First-principles data

Task: estimate the DFT (r2SCAN) result for LaCeN3 (Cmcm).
Answer: unit cell volume (20 atoms) 304.4 Å³ and volume per atom 15.22 Å³

Q: What does DFT (r2SCAN) give for Sc4CoNi2 (R-3m)?
A: The unit cell volume (hexagonal axes) is 365.2 Å³, the number of atoms in the cell is 21 and the volume per atom is 17.39 Å³.

Task: estimate the DFT (PBEsol) result for Ta2NbWMo2 (Cmmm).
Answer: volume of the conventional unit cell 196.5 Å³ and number of atoms in the cell 12

Q: What does r2SCAN+U give for Fe7O9F3 (P1)?
A: The cell volume V (19 atoms) is 204.4 Å³.

Q: What does hybrid DFT (HSE06) give for Ba2MgH2O2 (I4/mmm)?
A: The unit cell volume is 213.1 Å³ and the number of formula units Z is 2.

Task: estimate the MACE-MPA-0 (machine-learned potential) result for C15 ScAl2.
Answer: volume of the unit cell (24 atoms) 438.9 Å³ and volume per atom 18.29 Å³

Task: estimate the DFT (r2SCAN) result for Nb2InSn (Cm).
Answer: unit cell volume 1192 Å³ and number of atoms in the cell 56

Q: What does DFT (r2SCAN) give for Cr3RhB3 (Cmcm)?
A: The conventional cell volume (28 atoms) is 273.3 Å³ and the volume per atom is 9.760 Å³.

Task: estimate the DFT (PBEsol) result for Y2Sc2As3S (Cmmm).
Answer: unit cell volume 340.4 Å³ and number of atoms in the cell 16

Q: What does PET-MAD-S 1.6+D3(BJ) (machine-learned potential) give for CsKC2 (Pnma)?
A: The conventional cell volume is 424.8 Å³ and the number of formula units Z is 4.

Q: What does rev-vdW-DF2 give for GeF2 (P2_12_12_1)?
A: The volume of the unit cell is 188.6 Å³ and the number of atoms in the cell is 12.

Task: estimate the BEEF-vdW result for Ba2CdC3N6 (C2/m).
Answer: unit cell volume 437.6 Å³ and number of formula units Z 2

Q: What does r2SCAN+rVV10 give for BaMg(CO3)2 (R-3)?
A: The cell volume V (hexagonal axes, Z = 3) is 358.8 Å³ and the volume per atom is 11.96 Å³.

Task: estimate the DFT (r2SCAN) result for PdTe2 (P-3m1).
Answer: volume of the conventional unit cell 75.09 Å³, number of atoms in the cell 3 and volume per atom 25.03 Å³

Q: What does rVV10 give for InS (R-3m)?
A: The unit-cell volume (hexagonal axes, Z = 6) is 329.4 Å³.

Q: What does r2SCAN+rVV10 give for GdYBi22As8Te24 (P1)?
A: The volume of the conventional unit cell is 1858 Å³, the number of formula units Z is 1 and the volume per atom is 33.17 Å³.